First-principles data

## Te₆TiVZr (Cm), biaxial ε_∥ = +1.6%, (001) plane
r2SCAN+rVV10 results
V/N: 29 Å³ per atom

## AgAlTeSe (I212121), Al vacancy, in the growth that favours it most
r2SCAN+rVV10 with HSE06 band edges results
midgap formation energy: 1.84 eV